Simulation summary

Crystal & Space group & Functional & Remark & Total magnetic moment [μB per formula unit] \\
\hline
Mo2IrO6 & P-3m1 & PBEsol & not the ground state & 3.77 \\